DFT results

## KNiO2 (C2/c)
r2SCAN+U results
magnetic moment: 0.00 μB per formula unit

## Mg2Ru4SnSb (P4/mmm)
r2SCAN meta-GGA results
magnetic moment: 0.00 μB per formula unit

## ZrAs (zirconium monoarsenide) (P6_3/mmc, no. 194)
r2SCAN+rVV10 results
magnetic moment: 0.00 μB per formula unit

## NiCr2Se2S2 (C2/m, no. 12)
r2SCAN+rVV10 results
magnetic moment: 0.00 μB per formula unit

## cesium scandium tungsten oxide CsScW2O8 (P-3m1, no. 164)
r2SCAN meta-GGA results
magnetic moment: 0.00 μB per formula unit

## iron indium antimonide Fe6InSb (P4/mmm, no. 123)
SCAN+rVV10 results
remark: another spin order may be lower
magnetic moment: 16.00 μB per formula unit

## K3MoF6 (potassium hexafluoromolybdate(III)) (Fm-3m, no. 225)
DFT (PBE) results
magnetic moment: 0.00 μB per formula unit

## KInO2 (I-42d)
r2SCAN meta-GGA results
magnetic moment: 0.00 μB per formula unit

## InCl3 (Cmcm)
r2SCAN meta-GGA results
magnetic moment: 0.00 μB per formula unit

## tetragonal Nb5Ge3
r2SCAN meta-GGA results
magnetic moment: 0.00 μB per formula unit

## BaNiP (P-6m2)
r2SCAN meta-GGA results
remark: the magnetic order is undecided
magnetic moment: 0.00 μB per formula unit

## zirconium vanadium selenide ZrV3Se8 (R-3m, no. 166)
r2SCAN+rVV10 results
remark: another spin order may be lower
magnetic moment: 3.43 μB per formula unit

## La2Fe2O3S2 (I4/mmm, no. 139)
DFT (PBEsol) results
remark: other calculations of this phase find no net moment
magnetic moment: 6.69 μB per formula unit

## Co4(SeO3)3Cl2 (Pnma, no. 62)
r2SCAN+U results
magnetic moment: 0.00 μB per formula unit

## Li3CaAgSeI4 (P3m1, no. 156)
r2SCAN meta-GGA results
magnetic moment: 0.00 μB per formula unit

## Sc(OH)2Br (P4_22_12, no. 94)
r2SCAN+rVV10 results
magnetic moment: 0.00 μB per formula unit

## CrRe2O2F7 (C2/c, no. 15)
r2SCAN+U results
remark: the magnetic order is undecided
magnetic moment: 0.00 μB per formula unit

## yttrium rhodium antimonide Y4Rh7Sb6 (Im-3m, no. 229)
r2SCAN meta-GGA results
magnetic moment: 0.00 μB per formula unit

## cesium lithium iron chloride Cs2LiFeCl6 (Fm-3m, no. 225)
r2SCAN meta-GGA results
remark: not the ground state
magnetic moment: 5.0 μB per formula unit

## AgZn2GaSe4 (I-42m)
r2SCAN+rVV10 results
magnetic moment: 0.00 μB per formula unit

## Zr6Rh7Ga16 intermetallic (Fm-3m, no. 225)
DFT (PBEsol) results
magnetic moment: 0.00 μB per formula unit

## Ru2VO4F2 (Pmn2_1, no. 31)
r2SCAN+U results
magnetic moment: 2.18 μB per formula unit

## U3AsP3 (Cc, no. 9)
r2SCAN meta-GGA results
magnetic moment: 6.00 μB per formula unit

## strontium nickel fluoride SrNiF5 (C2/m, no. 12)
r2SCAN+U results
magnetic moment: 0.00 μB per formula unit

## CaSc3SbTe4 (P2_1/m, no. 11)
r2SCAN meta-GGA results
magnetic moment: 0.00 μB per formula unit

## full-Heusler Ru2VGe
optB88-vdW results
magnetic moment: 1.0 μB per formula unit

## GdPd2C2 (Fddd)
PBE+U results
remark: another spin order may be lower
magnetic moment: 7.14 μB per formula unit

## hafnium niobium nickel silicide HfNbNi4Si4 (P4/mmm, no. 123)
r2SCAN meta-GGA results
magnetic moment: 0.00 μB per formula unit

## CaMnTeSO8 (P3m1, no. 156)
HSE06 hybrid DFT results
remark: another spin order may be lower
magnetic moment: 5.00 μB per formula unit

## GdYCr2O8 (I-4m2)
r2SCAN+U results
magnetic moment: 9.0 μB per formula unit

## AgBiHfTiO6 (R3, no. 146)
r2SCAN meta-GGA results
magnetic moment: 0.00 μB per formula unit

## Ga4GeS4 (Pa-3)
HSEsol results
magnetic moment: 0.00 μB per formula unit